First-principles data

Task: estimate the r2SCAN shifted to the HSE06 gap result for ScSbO4 [Cmmm].
Answer: direct absorption edge (α = 1 μm⁻¹) 4.20 eV, calculated blueshift of the absorption onset from the bandgap 0.75 eV, direct absorption edge (α = 10 μm⁻¹) 6.03 eV, absorption coefficient at 589 nm from direct transitions 0.00 per μm and theoretical maximum power conversion efficiency of a 0.5 μm thick solar cell from direct absorption 0.0 %

Q: What does r2SCAN+U+rVV10 shifted to the HSE06 gap give for TlSrCrCl6 [P-31c]?
A: The direct absorption edge (α = 1 μm⁻¹) is 3.22 eV, the calculated blueshift of the absorption onset from the bandgap is 0.14 eV, the direct absorption edge (α = 10 μm⁻¹) is 3.45 eV, the absorption coefficient at 589 nm from direct transitions is 0.00 per μm and the theoretical maximum power conversion efficiency of a 0.5 μm thick solar cell from direct absorption is 2.7 %.

Q: What does r2SCAN+rVV10 shifted to the HSE06 gap give for C4H12Cl2FeO4 [P21/c]?
A: The direct absorption edge (α = 1 μm⁻¹) is 5.87 eV, the calculated blueshift of the absorption onset from the bandgap is 1.77 eV, the direct absorption edge (α = 10 μm⁻¹) is 6.85 eV, the absorption coefficient at 589 nm from direct transitions is 0.00 per μm and the theoretical maximum power conversion efficiency of a 0.5 μm thick solar cell from direct absorption is 0.0 %.

Q: What does r2SCAN+rVV10 shifted to the HSE06 gap give for C8H22Br2Si3 [C2/c]?
A: The direct absorption edge (α = 1 μm⁻¹) is 4.98 eV, the calculated blueshift of the absorption onset from the bandgap is 0.07 eV, the direct absorption edge (α = 10 μm⁻¹) is 5.14 eV, the absorption coefficient at 589 nm from direct transitions is 0.00 per μm and the theoretical maximum power conversion efficiency of a 0.5 μm thick solar cell from direct absorption is 0.0 %.

Task: estimate the r2SCAN shifted to the HSE06 gap result for NH4Y(SO4)2·H2O [P21/c].
Answer: direct absorption edge (α = 1 μm⁻¹) 7.68 eV, calculated blueshift of the absorption onset from the bandgap 0.08 eV, direct absorption edge (α = 10 μm⁻¹) 8.34 eV, absorption coefficient at 589 nm from direct transitions 0.00 per μm and theoretical maximum power conversion efficiency of a 0.5 μm thick solar cell from direct absorption 0.0 %

Task: estimate the r2SCAN shifted to the HSE06 gap result for LaZrSbO6 [P312].
Answer: direct absorption edge (α = 1 μm⁻¹) 5.56 eV, calculated blueshift of the absorption onset from the bandgap 0.48 eV, direct absorption edge (α = 10 μm⁻¹) 5.95 eV, absorption coefficient at 589 nm from direct transitions 0.00 per μm and theoretical maximum power conversion efficiency of a 0.5 μm thick solar cell from direct absorption 0.0 %

Task: estimate the r2SCAN+rVV10 shifted to the HSE06 gap result for CsRb3H4 [I4/mmm].
Answer: direct absorption edge (α = 1 μm⁻¹) 3.53 eV, calculated blueshift of the absorption onset from the bandgap 0.11 eV, direct absorption edge (α = 10 μm⁻¹) 3.99 eV, absorption coefficient at 589 nm from direct transitions 0.00 per μm and theoretical maximum power conversion efficiency of a 0.5 μm thick solar cell from direct absorption 1.2 %

Q: What does r2SCAN shifted to the HSE06 gap give for BaGeB2Se6 [P1]?
A: The direct absorption edge (α = 1 μm⁻¹) is 2.89 eV, the calculated blueshift of the absorption onset from the bandgap is 0.22 eV, the direct absorption edge (α = 10 μm⁻¹) is 2.97 eV, the absorption coefficient at 589 nm from direct transitions is 0.00 per μm and the theoretical maximum power conversion efficiency of a 0.5 μm thick solar cell from direct absorption is 5.4 %.

Q: What does r2SCAN+U shifted to the HSE06 gap give for LiPbCrCl6 [P-31c]?
A: The direct absorption edge (α = 1 μm⁻¹) is 3.28 eV, the calculated blueshift of the absorption onset from the bandgap is 0.15 eV, the direct absorption edge (α = 10 μm⁻¹) is 3.57 eV, the absorption coefficient at 589 nm from direct transitions is 0.00 per μm and the theoretical maximum power conversion efficiency of a 0.5 μm thick solar cell from direct absorption is 2.4 %.

Q: What does r2SCAN shifted to the HSE06 gap give for Na3BN2 [P21/c]?
A: The direct absorption edge (α = 1 μm⁻¹) is 3.85 eV, the calculated blueshift of the absorption onset from the bandgap is 0.96 eV, the direct absorption edge (α = 10 μm⁻¹) is 5.18 eV, the absorption coefficient at 589 nm from direct transitions is 0.00 per μm and the theoretical maximum power conversion efficiency of a 0.5 μm thick solar cell from direct absorption is 0.7 %.

Task: estimate the r2SCAN shifted to the HSE06 gap result for Gd3Si2O6Cl5 [C2/m].
Answer: direct absorption edge (α = 1 μm⁻¹) 6.53 eV, calculated blueshift of the absorption onset from the bandgap 0.33 eV, direct absorption edge (α = 10 μm⁻¹) 6.72 eV, absorption coefficient at 589 nm from direct transitions 0.00 per μm and theoretical maximum power conversion efficiency of a 0.5 μm thick solar cell from direct absorption 0.0 %

Task: estimate the r2SCAN+rVV10 shifted to the HSE06 gap result for K2NaGaBr4 [P2/m].
Answer: direct absorption edge (α = 1 μm⁻¹) 4.22 eV, calculated blueshift of the absorption onset from the bandgap 0.15 eV, direct absorption edge (α = 10 μm⁻¹) 4.67 eV, absorption coefficient at 589 nm from direct transitions 0.00 per μm and theoretical maximum power conversion efficiency of a 0.5 μm thick solar cell from direct absorption 0.0 %

Task: estimate the r2SCAN shifted to the HSE06 gap result for polar orthorhombic zirconia.
Answer: direct absorption edge (α = 1 μm⁻¹) 5.81 eV, calculated blueshift of the absorption onset from the bandgap 0.31 eV, direct absorption edge (α = 10 μm⁻¹) 6.09 eV, absorption coefficient at 589 nm from direct transitions 0.00 per μm and theoretical maximum power conversion efficiency of a 0.5 μm thick solar cell from direct absorption 0.0 %

Task: estimate the r2SCAN+U shifted to the HSE06 gap result for NH5VSe2O7 [P21/m].
Answer: direct absorption edge (α = 1 μm⁻¹) 5.06 eV, calculated blueshift of the absorption onset from the bandgap 1.51 eV, absorption coefficient at 589 nm from direct transitions 0.00 per μm and theoretical maximum power conversion efficiency of a 0.5 μm thick solar cell from direct absorption 0.1 %

Q: What does r2SCAN shifted to the HSE06 gap give for Ag3InF6 [R-3c]?
A: The direct absorption edge (α = 1 μm⁻¹) is 3.41 eV, the calculated blueshift of the absorption onset from the bandgap is 0.56 eV, the direct absorption edge (α = 10 μm⁻¹) is 6.21 eV, the absorption coefficient at 589 nm from direct transitions is 0.00 per μm and the theoretical maximum power conversion efficiency of a 0.5 μm thick solar cell from direct absorption is 2.4 %.

Task: estimate the r2SCAN+rVV10 shifted to the HSE06 gap result for N2O3 (dinitrogen trioxide) [P212121].
Answer: direct absorption edge (α = 1 μm⁻¹) 2.81 eV, calculated blueshift of the absorption onset from the bandgap 0.07 eV, direct absorption edge (α = 10 μm⁻¹) 2.92 eV, absorption coefficient at 589 nm from direct transitions 0.00 per μm and theoretical maximum power conversion efficiency of a 0.5 μm thick solar cell from direct absorption 5.4 %

Q: What does r2SCAN+U+rVV10 shifted to the HSE06 gap give for RbCrCl3 [P-1]?
A: The direct absorption edge (α = 1 μm⁻¹) is 3.38 eV, the calculated blueshift of the absorption onset from the bandgap is 0.06 eV, the direct absorption edge (α = 10 μm⁻¹) is 5.96 eV, the absorption coefficient at 589 nm from direct transitions is 0.00 per μm and the theoretical maximum power conversion efficiency of a 0.5 μm thick solar cell from direct absorption is 0.8 %.

Q: What does r2SCAN shifted to the HSE06 gap give for SrCuCr2O8 [P-1]?
A: The direct absorption edge (α = 1 μm⁻¹) is 3.22 eV, the calculated blueshift of the absorption onset from the bandgap is 0.06 eV, the direct absorption edge (α = 10 μm⁻¹) is 4.27 eV, the absorption coefficient at 589 nm from direct transitions is 0.00 per μm and the theoretical maximum power conversion efficiency of a 0.5 μm thick solar cell from direct absorption is 1.9 %.

Task: estimate the r2SCAN+rVV10 shifted to the HSE06 gap result for Rb2MgAt4 [I4/mmm].
Answer: direct absorption edge (α = 1 μm⁻¹) 2.95 eV, calculated blueshift of the absorption onset from the bandgap 0.33 eV, direct absorption edge (α = 10 μm⁻¹) 4.22 eV, absorption coefficient at 589 nm from direct transitions 0.00 per μm and theoretical maximum power conversion efficiency of a 0.5 μm thick solar cell from direct absorption 4.5 %

Q: What does r2SCAN+U shifted to the HSE06 gap give for LiCrW2O8 [C2/c]?
A: The direct absorption edge (α = 1 μm⁻¹) is 4.05 eV, the calculated blueshift of the absorption onset from the bandgap is 0.25 eV, the direct absorption edge (α = 10 μm⁻¹) is 4.56 eV, the absorption coefficient at 589 nm from direct transitions is 0.00 per μm and the theoretical maximum power conversion efficiency of a 0.5 μm thick solar cell from direct absorption is 0.0 %.

Task: estimate the r2SCAN+rVV10 shifted to the HSE06 gap result for C15H19N [P-1].
Answer: direct absorption edge (α = 1 μm⁻¹) 4.76 eV, calculated blueshift of the absorption onset from the bandgap 0.05 eV, direct absorption edge (α = 10 μm⁻¹) 5.86 eV, absorption coefficient at 589 nm from direct transitions 0.00 per μm and theoretical maximum power conversion efficiency of a 0.5 μm thick solar cell from direct absorption 0.0 %

Task: estimate the r2SCAN shifted to the HSE06 gap result for Li2TcF7 [C2/c].
Answer: direct absorption edge (α = 1 μm⁻¹) 3.96 eV, calculated blueshift of the absorption onset from the bandgap 0.16 eV, direct absorption edge (α = 10 μm⁻¹) 6.25 eV, absorption coefficient at 589 nm from direct transitions 0.00 per μm and theoretical maximum power conversion efficiency of a 0.5 μm thick solar cell from direct absorption 0.1 %

Q: What does r2SCAN+rVV10 shifted to the HSE06 gap give for C30H24Mo4N6Ni2O14 [P-1]?
A: The direct absorption edge (α = 1 μm⁻¹) is 3.88 eV, the calculated blueshift of the absorption onset from the bandgap is 0.46 eV, the direct absorption edge (α = 10 μm⁻¹) is 5.07 eV, the absorption coefficient at 589 nm from direct transitions is 0.00 per μm and the theoretical maximum power conversion efficiency of a 0.5 μm thick solar cell from direct absorption is 0.4 %.

Q: What does r2SCAN+rVV10 shifted to the HSE06 gap give for Sn2O(C4O4)·H2O [C2/m]?
A: The direct absorption edge (α = 1 μm⁻¹) is 3.25 eV, the calculated blueshift of the absorption onset from the bandgap is 0.12 eV, the direct absorption edge (α = 10 μm⁻¹) is 3.79 eV, the absorption coefficient at 589 nm from direct transitions is 0.00 per μm and the theoretical maximum power conversion efficiency of a 0.5 μm thick solar cell from direct absorption is 2.4 %.

Task: estimate the r2SCAN+rVV10 shifted to the HSE06 gap result for Rb2Mn2C12O12·2H2O [P21/c].
Answer: direct absorption edge (α = 1 μm⁻¹) 3.39 eV, calculated blueshift of the absorption onset from the bandgap 0.00 eV, absorption coefficient at 589 nm from direct transitions 0.00 per μm and theoretical maximum power conversion efficiency of a 0.5 μm thick solar cell from direct absorption 0.8 %

Task: estimate the r2SCAN+U+rVV10 shifted to the HSE06 gap result for MnSn3Br8 [R-3m].
Answer: direct absorption edge (α = 1 μm⁻¹) 3.17 eV, calculated blueshift of the absorption onset from the bandgap 0.16 eV, direct absorption edge (α = 10 μm⁻¹) 3.66 eV, absorption coefficient at 589 nm from direct transitions 0.00 per μm and theoretical maximum power conversion efficiency of a 0.5 μm thick solar cell from direct absorption 2.9 %

Q: What does r2SCAN shifted to the HSE06 gap with spin–orbit coupling give for Tl2CaMgBr6 [R-3]?
A: The direct absorption edge (α = 1 μm⁻¹) is 4.39 eV, the calculated blueshift of the absorption onset from the bandgap is 0.04 eV, the direct absorption edge (α = 10 μm⁻¹) is 4.57 eV, the absorption coefficient at 589 nm from direct transitions is 0.00 per μm and the theoretical maximum power conversion efficiency of a 0.5 μm thick solar cell from direct absorption is 0.0 %.

Task: estimate the r2SCAN+rVV10 shifted to the HSE06 gap result for Zr(SeO3)2 [P-3m1].
Answer: direct absorption edge (α = 1 μm⁻¹) 5.57 eV, calculated blueshift of the absorption onset from the bandgap 0.16 eV, direct absorption edge (α = 10 μm⁻¹) 5.84 eV, absorption coefficient at 589 nm from direct transitions 0.00 per μm and theoretical maximum power conversion efficiency of a 0.5 μm thick solar cell from direct absorption 0.0 %

Task: estimate the r2SCAN+rVV10 shifted to the HSE06 gap result for AlPS4 (aluminum thiophosphate) [I222].
Answer: direct absorption edge (α = 1 μm⁻¹) 4.16 eV, calculated blueshift of the absorption onset from the bandgap 0.60 eV, direct absorption edge (α = 10 μm⁻¹) 4.99 eV, absorption coefficient at 589 nm from direct transitions 0.00 per μm and theoretical maximum power conversion efficiency of a 0.5 μm thick solar cell from direct absorption 0.0 %

Q: What does r2SCAN shifted to the HSE06 gap give for KNaNdNbO5 [P4/nmm] (remark: 4f levels left out)?
A: The direct absorption edge (α = 1 μm⁻¹) is 5.69 eV, the calculated blueshift of the absorption onset from the bandgap is 0.82 eV, the direct absorption edge (α = 10 μm⁻¹) is 5.81 eV, the absorption coefficient at 589 nm from direct transitions is 0.00 per μm and the theoretical maximum power conversion efficiency of a 0.5 μm thick solar cell from direct absorption is 0.0 %.

Task: estimate the r2SCAN+U+rVV10 shifted to the HSE06 gap result for NiPNO5 [Pmn21].
Answer: direct absorption edge (α = 1 μm⁻¹) 2.82 eV, calculated blueshift of the absorption onset from the bandgap 0.11 eV, direct absorption edge (α = 10 μm⁻¹) 2.85 eV, absorption coefficient at 589 nm from direct transitions 0.00 per μm and theoretical maximum power conversion efficiency of a 0.5 μm thick solar cell from direct absorption 6.4 %

Task: estimate the r2SCAN shifted to the HSE06 gap with spin–orbit coupling result for KNa2NpO5 [Immm].
Answer: direct absorption edge (α = 1 μm⁻¹) 2.97 eV, calculated blueshift of the absorption onset from the bandgap 0.16 eV, direct absorption edge (α = 10 μm⁻¹) 4.25 eV, absorption coefficient at 589 nm from direct transitions 0.00 per μm and theoretical maximum power conversion efficiency of a 0.5 μm thick solar cell from direct absorption 4.6 %